With r²SCAN, we obtain for Sr3Cd2P2Se2 [R-3m] a total spin moment of 0.00 μB per formula unit.
Calculations on the lithium mercury cadmium antimonide Li3HgCd2Sb3 [I-4m2] with r2SCANh yield a magnetic moment per formula unit of 0.00 μB.
Calculations on the copper iron oxide Cu3Fe2O6 [Im-3m] with r2SCAN+U yield a total spin moment of 0.00 μB/formula unit.
Calculations on the Fe-Ni compound FeNi2 [I4/mmm] with LDA yield a total spin moment of 3.58 μB/formula unit.
Calculations on rutile VO2 [P42/mnm] with LDA yield a net magnetic moment of 0.86 μB per formula unit.
Calculations on Cs2OsCl3Br3 [Fmm2] with GGA-PBE (remark: another spin order may be lower) yield a total spin moment per formula unit of 2.00 μB.
Calculations on C2H3O2Br [P2_1] with r2SCAN+D4 yield a net magnetic moment of 0.00 μB per formula unit.
With r²SCAN, we obtain for the cesium lithium thallium oxide CsLiTl2O4 [R3m] a magnetic moment of 0.00 μB per formula unit.
With r2SCAN+rVV10, we obtain for AgCuZnSnTe4 [I-4] a magnetic moment of 0.00 μB/formula unit.
Calculations on In5P3S3 [Pmm2] with r2SCAN+rVV10 yield a magnetic moment per formula unit of 0.00 μB.
With HSE, we obtain for trirutile-type Al2TeO6 a net moment of 0.00 μB per formula unit.
Calculations on Sr4ON2 [P4_122] with r²SCAN yield a total magnetic moment of 0.00 μB per formula unit.
Calculations on the barium zirconium ruthenium oxide Ba4ZrRu3O12 [R-3m] with r²SCAN yield a net moment of 0.00 μB per formula unit.
Calculations on KNaEuNbO5 [P4/nmm] with HSEsol (remark: other calculations of this phase find no net moment) yield a magnetic moment per formula unit of 6.00 μB.
Calculations on ScB3S6 [P2_1/c] with r2SCAN+rVV10 yield a total magnetic moment per formula unit of 0.00 μB.
Calculations on the scandium chromium oxide Sc3CrO6 [R-3] with HSE06+D3 (remark: in its own antiferromagnetic order) yield a total spin moment per formula unit of 0.00 μB.
Calculations on Li3CoFeS4 [P1] with r²SCAN yield a magnetic moment of 2.00 μB/formula unit.
Calculations on the nickel tin telluride Ni3SnTe4 [P-3m1] with r2SCAN+rVV10 yield a magnetic moment of 0.00 μB/formula unit.
Calculations on LaSeI [Pnma] with GGA-PBE yield a magnetic moment of 0.00 μB/formula unit.
With HSE, we obtain for MnFeBO4 [Pnma] a total magnetic moment of 0.00 μB/formula unit.
With GGA-PBEsol, we obtain for KReClF5 [I4mm] (remark: another spin order may be lower) a total spin moment of 2.0 μB per formula unit.
With r2SCAN+rVV10, we obtain for AlAsS3 [C2/m] a total magnetic moment per formula unit of 0.00 μB.
Calculations on La3CuAg [Cmcm] with r²SCAN yield a magnetic moment per formula unit of 0.00 μB.
With r²SCAN, we obtain for sodium bismuthide [Fm-3m] a total magnetic moment per formula unit of 0.00 μB.